DFT results

We ran r2SCAN on double perovskite Ca$_{2}$FeIrO$_{6}$(012) surface (remark: may be polar) and found that its γ$_{surf}$ is 1.37 J/m².
We ran r2SCAN shifted to the HSE06 gap on RbNa$_{7}$Co$_{2}$O$_{6}$ [C2/m, monoclinic] and found that its 589 nm refractive index along an indicatrix axis inclined at 35° to a is 1.80, its real part of the refractive index at 589 nm with the electric field 3° off the b axis is 1.81 and its n (λ = 589 nm, E at 34° to c) is 1.82.
When W$_{3}$MoTe$_{6}$Se$_{2}$ [P-6m2, hexagonal] (600 K) is calculated with r2SCAN+rVV10, the phonon frequency at which cumulative κ$_{lat}$ reaches 50% of the total is 50 cm⁻¹ and the phonon frequency at which cumulative κ$_{lat}$ reaches 90% of the total is 96 cm⁻¹.
When Fe3CoAs4 [Pm] is calculated with r2SCAN, the G is 81.4 GPa, the Young modulus is 190 GPa, the lateral contraction ratio ν is 0.16, the ρ$_{calc}$ is 7.87 g/cc, the bulk modulus B is 92.8 GPa and the universal anisotropy index A^U is 0.35.
When CaNi$_{2}$SiP [P4/nmm, tetragonal] is calculated with r2SCAN, the electric field gradient V$_{zz}$ at P is 0.40 ×10²¹ V/m² and the η$_{Q}$(P) is 0.00.
When InSe [P6$_{3}$/mmc, hexagonal] is calculated with r2SCAN+rVV10, the exfoliation energy is 15.1 meV Å⁻², the energy cost per atom of exfoliating a layer is 53 meV per atom, the ionization potential of the 2D sheet is 6.27 eV and the single-layer electron affinity is 4.20 eV.
We ran r2SCAN+U on Co$_{2}$InSnO$_{6}$ [R3, rhombohedral] (remark: without LO-TO splitting) and found that its maximum zone-center phonon frequency (no LO-TO splitting) is 659 cm⁻¹.
We ran r2SCAN on AgP$_{3}$O$_{8}$(110) surface [C2/m, monoclinic] (film 8.2 angstroms in thickness) and found that its E$_{vac}$ − E$_{VBM}$ is 6.51 eV.
We ran r2SCAN on Sr$_{5}$Bi$_{3}$O$_{12}$ [P-1, triclinic] and found that its ρ$_{calc}$ is 6.75 g/cc, its energy relative to the most stable decomposition products is 8 meV per atom, its E$_{coh}$ is 4.64 eV atom⁻¹ and its D(E$_{F}$) is 0.14 per eV per atom.
When an orthorhombic MgB$_{7}$ (011)/orthorhombic Zn$_{2}$PN$_{3}$ (100) stack is calculated with r2SCAN+rVV10 with HSE06 band edges, the valence band lineup (MgB$_{7}$ measured from Zn$_{2}$PN$_{3}$) is 1.28 eV and the conduction band lineup (MgB$_{7}$ measured from Zn$_{2}$PN$_{3}$) is -0.781 eV.
We ran r2SCAN+rVV10 on La$_{2}$FeCo [R3m, rhombohedral] and found that its mean imaginary part of the interband dielectric function from 800 to 2500 nm is 31.
When V4MnCrAl2 [Pmmm] (2 + 2 superlattice) is calculated with PET-OMat-S (machine-learned potential), the Hill-averaged shear modulus G$_{H}$ is 57.21 GPa, the Hill-averaged Young's modulus is 151.5 GPa, the VRH Poisson's ratio is 0.324, the longitudinal wave velocity of the polycrystalline aggregate is 6.168 km/s, the speed of sound (shear waves, polycrystal) is 3.145 km/s and the θ$_{D}$ from the mean sound velocity is 445.2 K.
We ran HSE06+D3(BJ) on AlSBr [P3m1, trigonal] (remark: doubtful: it includes the strain energy of another functional's geometry) and found that its heat of formation is -1.35 eV atom⁻¹.
When sodium replacing indium in ZB InAs is calculated with the study of a defect (r2SCAN+rVV10, against HSE06's band edges), the mid-gap defect formation energy in the most favourable chemical-potential limit is 2.36 eV.
We ran r2SCAN+U and HSE06 on MnAgF6 [P-1] and found that its low-frequency dielectric constant is 6.4.
When Sc$_{2}$FePd$_{9}$ [P4/mmm, tetragonal] is calculated with r2SCAN, the avg. Bader vol. (Sc) is 9.8 Å^3, the avg. Bader vol. (Fe) is 11.0 Å^3 and the avg. Bader vol. (Pd) is 16.9 Å^3.
When HfCo$_{4}$Au [F-43m, cubic] is calculated with r2SCAN, the J$_{s}$ is 0.92 T and the spin polarization at the Fermi level is -50 %.
We ran r2SCAN with spin–orbit coupling on holes in Na$_{3}$AgO$_{2}$ [Ibam, orthorhombic] and found that its Seebeck coefficient S at room temperature and doping concentration 1e+18 cm⁻³ is 520 μV K⁻¹, its Seebeck coefficient S at room temperature and doping concentration 1e+19 cm⁻³ is 324 μV K⁻¹, its Seebeck coefficient S at room temperature and doping concentration 1e+20 cm⁻³ is 151 μV K⁻¹ and its Seebeck coefficient S at room temperature and doping concentration 1e+21 cm⁻³ is 58 μV K⁻¹.
When Nb$_{2}$VSe$_{4}$ [C2/m, monoclinic] is calculated with r2SCAN, the cell volume per atom is 19.9 Å^3/atom.
When Zn2GaPN4 [I-4] is calculated with r2SCAN, the highest LO frequency of the IR-active modes is 971 cm⁻¹.
When AgHg$_{2}$TlTe$_{4}$ [I-42m, tetragonal] is calculated with MS0, the cell volume per atom is 34.2 Å^3/atom.
We ran HSE06 on C7H5ClO3 [P21/c] and found that its calculated band-gap energy is 3.61 eV.
When Al2PAs [Pmn21] (+2.4% uniaxial strain along [010], other dimensions held) is calculated with PBEsol+D3(BJ), the CBM effective mass is 0.32 m_0.
When LaY3Bi4 [Cmmm] is calculated with r2SCAN+rVV10, the real permittivity ε′ at 633 nm is 10 and the imaginary part of the dielectric constant at a wavelength of 633 nm is 13.